formula; space group; case; theory; remark; result
Mg2Sc2Ag3(10-11) surface; R-3m, rhombohedral; 8.1 Å slab; HSE06; -; density of states within about 0.2 eV of the Fermi level 0.504 states/eV per atom
SrMgZnAl; F-43m, cubic; at a pressure of 1.5 GPa; LDA; -; "density of states within about 0.2 eV of the Fermi level 0.327 states/eV per atom; mean Fermi velocity 8.613 10⁵ m/s"
SmCuSi; P6_3/mmc, hexagonal; -; HSE06; -; "density of states within about 0.2 eV of the Fermi level 0.417 states/eV per atom; spin polarisation near the Fermi level 67.68 %; largest spin moment on one atom 5.141 μB"
MnCo2Al4; R-3m; -; mBEEF; -; "density of states within about 0.2 eV of the Fermi level 0.384 states/eV per atom; spin polarisation near the Fermi level -21.96 %; largest spin moment on one atom 3.186 μB"
VPd2Au; P4/mmm; -; vdW-DF-C09; -; "density of states within about 0.2 eV of the Fermi level 0.837 states/eV per atom; mean Fermi velocity 4.240 10⁵ m/s"
Ti3Sb4; I4/mmm; -; HSE06; -; density of states within about 0.2 eV of the Fermi level 0.399 states/eV per atom
VMn2Ge; P4/mmm, tetragonal; at the lattice parameters of VMn2Si; r2SCAN; doubtful; "density of states within about 0.2 eV of the Fermi level 0.458 states/eV per atom; mean Fermi velocity 2.947 10⁵ m/s; spin polarisation near the Fermi level -93.21 %; largest spin moment on one atom 0.918 μB"
ThFe2Ge2; I4/mmm, tetragonal; -; HSE06; -; density of states within about 0.2 eV of the Fermi level 0.430 states/eV per atom